First-principles data

| Formula | Space group | Method | Magnetic moment per formula unit [μB] |
|---|---|---|---|
| orthorhombic PbBrCl | Imma, orthorhombic | r2SCAN+rVV10 | 0.00 |